r2SCAN+rVV10 predicts that a-ITZO (Zn:In:Sn = 50:39:11) (remark: a learned potential made the glass) has an electronic contribution to the dielectric constant of 4.40 and a static dielectric constant of 14.0.